[r2SCAN+rVV10] Cs2GaS4Ti in Fddd: electron effective mass = 9.90 mₑ